DFT results

DFT (r2SCAN) gives Sr2NiPt (space group #38) a ΔH_f of -0.46 eV per atom.

r²SCAN+rVV10 gives Pb7Bi4Te11Se2 (space group #164) a ΔH_f of -0.42 eV per atom.

DFT (r2SCAN) gives Y2CuGaGe2 (space group #25) a ΔH_f of -0.78 eV per atom.

r²SCAN+SOC predicts that Ag6In (space group #12) has a ΔH_f of -0.03 eV per atom.

DFT (r2SCAN) gives Zr3NiPt2In2Sb (space group #44) a ΔH_f of -0.89 eV per atom.

PET-OMAD-S (machine-learned potential) gives In2Sn (space group #12) (remark: doubtful: it relaxed to a cell whose proportions differ from the given one's by over 8%) a ΔH_f of 0.00 eV per atom.

rVV10 gives Sn2In2Te5 (space group #164) a ΔH_f of -0.26 eV per atom.

DFT (r2SCAN) predicts that NpOs2Si2 (space group #139) has a ΔH_f of -0.70 eV per atom.

hybrid DFT (HSE06) predicts that Ba2Bi2O5 (space group #46) has a ΔH_f of -1.80 eV per atom.

r²SCAN+rVV10 predicts that La3PTe2 (space group C2/m) has a ΔH_f of -1.89 eV per atom.

DFT-PBEsol gives Hf2Pt3 (space group #139) a ΔH_f of -1.09 eV per atom.

DFT (r2SCAN) gives Ti5In2Bi (space group #139) a ΔH_f of -0.21 eV per atom.

DFT (r2SCAN) gives Ac2MgRuO6 (space group Fm-3m) a ΔH_f of -2.86 eV per atom.

DFT (r2SCAN) predicts that MnCrB4 (space group #191) (remark: doubtful) has a ΔH_f of -0.30 eV per atom.

BEEF-vdW, with its ensemble's spread gives C40 tantalum disilicide (space group #181) a ΔH_f of -0.45 eV per atom. In experiments on TaSi2 (P6422), the formation enthalpy is -116.8 kJ/mol, or -0.4035 eV/atom.

DFT (r2SCAN) gives Sc2Mn4Co3C3 (space group #15) a ΔH_f of -0.23 eV per atom.

DFT (r2SCAN) predicts that Na2SrNp2O7 (space group #139) has a ΔH_f of -2.95 eV per atom.

DFT-PBEsol predicts that AgZrSe2 (space group P-3m1) has a ΔH_f of -0.87 eV per atom.

r²SCAN0 predicts that Na2SrGeS4 (space group R3c) has a ΔH_f of -1.44 eV per atom.

DFT (r2SCAN) gives Mg2Au4ZnSn (space group #166) a ΔH_f of -0.35 eV per atom.

DFT (r2SCAN) gives Pd3CuZn12 (space group P4/mmm) a ΔH_f of -0.28 eV per atom.

r²SCAN+rVV10 gives Sb(BF4)F4 (space group #14) a ΔH_f of -2.64 eV per atom.

DFT-PBEsol gives MgPb2Ge2S5 (space group #160) a ΔH_f of -0.59 eV per atom.

DFT (LDA) predicts that InGa3P3As (space group #160) has a ΔH_f of -0.30 eV per atom.

r²SCAN+U+rVV10 gives Rb2VCl6 (space group Immm) a ΔH_f of -1.79 eV per atom.

DFT (r2SCAN) gives Ta3Mo (space group #71) a ΔH_f of -0.12 eV per atom.

r²SCAN+rVV10 predicts that BaCu2GeSe4 (space group I222) has a ΔH_f of -0.80 eV per atom.

r²SCAN+U predicts that Li3UF6 (space group C2/m) has a ΔH_f of -3.48 eV per atom.

DFT-PBEsol gives moissanite-6H (silicon carbide) (started as P63mc (form 1)) a ΔH_f of -0.27 eV per atom. Experimentally, SiC (P63mc) has a formation enthalpy of -65.2 kJ/mol (6H, 298 K).

r²SCAN+U gives Li2Mn3(BO3)3 (space group #1) a ΔH_f of -2.37 eV per atom.

r²SCAN+rVV10 gives NiPt3O8 (space group #166) a ΔH_f of -0.66 eV per atom.

DFT (r2SCAN) predicts that Ra4CaCu2O6(CO3) (space group #38) has a ΔH_f of -2.23 eV per atom.